Computed values

N6Ti4Zr [Cmcm]
functional: r2SCAN
resistivity × MFP, worst axis: 43.3 ×10⁻¹⁶ Ω m²

BaSrCu2Se2F2 [P4mm], N on Se's site, site 1a at 0 0 0.5
functional: r2SCAN with HSE06 band edges
(0/+) defect level above the top of the valence band: 0.34 eV
donor ionization energy (0/+): 2.19 eV
acceptor ionization energy (-/0): 1.07 eV
(-/0) defect level below the bottom of the conduction band: 1.46 eV

GeMoO6Ti [Pmn21]
functional: r2SCAN+U
formation energy per atom: -2.39 eV/atom

RbPbIF2 [Cmcm]
functional: r2SCAN
hull distance: 0.0 meV/atom
cohesive energy (E_coh): 3.55 eV/atom
density: 5.69 g/cm3
formation energy per atom including spin-orbit coupling: -2.164 eV/atom

amorphous Co72B23Ta5
functional: r2SCAN
remark: a learned potential made the glass
density: 9.073 g/cm3
average atomic coordination: 12.105
mean bond distance: 2.409 angstrom
energy of formation from the elements: -0.009 eV/atom

AgF9Na2Rb3 [C2/m]
functional: r2SCAN
computed energy band gap: 0.00 eV

Ba2CaSnTe4 [P2/m]
functional: r2SCAN
remark: doubtful
electron effective mass: 0.41 m0

Ca6In5Sn [Cmmm]
functional: r2SCAN
Sn 5p orbital occupancy per atom: 3.6
E_F-referenced center of mass of the occupied Sn 5p partial DOS: -1.83 eV